Calculated properties

compound & space group & functional & result \\
\hline
ordered Zr$_{0.5}$Hf$_{0.5}$Si & Pmmm, #47 & DFT (LDA) & cell volume (4 atoms) 67.74 Å³ \\
C$_2$Sc$_2$Y & P-3m1, #164 & DFT-PBEsol & cell volume (5 atoms) 88.29 Å³; volume per atom 17.66 Å³ \\
NbVS6 & Pm & r²SCAN+rVV10 & cell volume (Z = 2) 296.6 Å³ \\
Na2Pd3Tl & R-3m & DFT (r2SCAN) & cell volume (hexagonal axes, Z = 3) 352.4 Å³ \\
La$_2$O$_6$PbSn & R-3, #148 & SevenNet-l3i5 (machine-learned potential) & cell volume (hexagonal axes) 498.2 Å³; number of formula units Z 3 \\
Co$_3$CuNi$_2$Te$_2$ & P3m1, #156 & DFT (r2SCAN) & cell volume 136.6 Å³; number of formula units Z 1 \\
ordered Au$_3$Se$_{0.5}$S$_{1.5}$ & P2, #3 & r²SCAN+D4 & cell volume (20 atoms) 498.0 Å³ \\
Al$_2$S$_3$Se$_3$Zr$_2$ & Pm, #6 & hybrid DFT (HSE06) & cell volume 212.6 Å³; number of atoms in the cell 10; volume per atom 21.26 Å³ \\
BaHg & Pm-3m, #221 & DFT (LDA) & cell volume 65.20 Å³; number of atoms in the cell 2 \\
CoPtSi$_2$ & P2$_1$, #4 & DFT (r2SCAN) & cell volume (8 atoms) 100.2 Å³ \\
Al2RuO5 & C2/c & DFT (r2SCAN) & cell volume (32 atoms) 304.3 Å³; volume per atom 9.510 Å³ \\
antiperovskite CCdNi$_3$ & - & DFT (r2SCAN) & cell volume 56.22 Å³; number of formula units Z 1 \\
BiF$_8$Sb & P2$_1$/m, #11 & r²SCAN+D4 & cell volume (Z = 2) 290.2 Å³ \\
ScHfRuFe & F-43m & MACE-MPA-0 (machine-learned potential) & cell volume (Z = 4) 257.9 Å³ \\
rhenium & Fm-3m, #225 & rev-vdW-DF2 & cell volume 59.14 Å³; number of atoms in the cell 4 \\
NiO$_7$W$_2$ & P2/c, #13 & r²SCAN+U+rVV10 & cell volume 442.8 Å³; number of formula units Z 4; volume per atom 11.07 Å³ \\